Simulation summary

formula, space group, method, result
Sc₅N₄, "R3̄m, #166", r²SCAN, Sc 3d partial density of states at the Fermi level per eV per Sc atom 0.45; N 2p partial density of states at the Fermi level per eV per N atom 0.037
Ba3Pd7Sn2, R-3m, r²SCAN, Ba 5d partial density of states at the Fermi level per eV per Ba atom 0.33; Pd 4d partial density of states at the Fermi level per eV per Pd atom 0.20; Sn 5s partial density of states at the Fermi level per eV per Sn atom 0.075; Sn 5p partial density of states at the Fermi level per eV per Sn atom 0.44
Sr3Ga2Sn3, Cmcm, r²SCAN, Sr 4d partial density of states at the Fermi level per eV per Sr atom 0.25; Ga 4s partial density of states at the Fermi level per eV per Ga atom 0.055; Ga 4p partial density of states at the Fermi level per eV per Ga atom 0.15; Sn 5s partial density of states at the Fermi level per eV per Sn atom 0.029; Sn 5p partial density of states at the Fermi level per eV per Sn atom 0.26
LaRhPdSb₂, "P4/nmm, #129", r²SCAN, La 5d partial density of states at the Fermi level per eV per La atom 0.42; La 4f partial density of states at the Fermi level per eV per La atom 0.10; Rh 4d partial density of states at the Fermi level per eV per Rh atom 0.39; Pd 4d partial density of states at the Fermi level per eV per Pd atom 0.24; Sb 5s partial density of states at the Fermi level per eV per Sb atom 0.057; Sb 5p partial density of states at the Fermi level per eV per Sb atom 0.30
CoPtSbO₆, "P3̄1c, #163", r2SCAN+U, Co 3d partial density of states at the Fermi level per eV per Co atom 0.43; Pt 5d partial density of states at the Fermi level per eV per Pt atom 0.68; Sb 5s partial density of states at the Fermi level per eV per Sb atom 0.008; Sb 5p partial density of states at the Fermi level per eV per Sb atom 0.019; O 2p partial density of states at the Fermi level per eV per O atom 0.31
ordered In₀.₂₅Ga₀.₇₅, "Fm3̄m, #225", r²SCAN, In 5s partial density of states at the Fermi level per eV per In atom 0.13; In 5p partial density of states at the Fermi level per eV per In atom 0.19; Ga 4s partial density of states at the Fermi level per eV per Ga atom 0.10; Ga 4p partial density of states at the Fermi level per eV per Ga atom 0.28
La₅Ir₂Zn₅, "C2/m, #12", r²SCAN, La 5d partial density of states at the Fermi level per eV per La atom 1.29; La 4f partial density of states at the Fermi level per eV per La atom 0.13; Ir 5d partial density of states at the Fermi level per eV per Ir atom 0.33; Zn 3d partial density of states at the Fermi level per eV per Zn atom 0.012
Y₂Zr₄Al₃C₃, "C2/c, #15", r²SCAN, Y 4d partial density of states at the Fermi level per eV per Y atom 0.46; Zr 4d partial density of states at the Fermi level per eV per Zr atom 0.54; Al 3p partial density of states at the Fermi level per eV per Al atom 0.21; C 2p partial density of states at the Fermi level per eV per C atom 0.086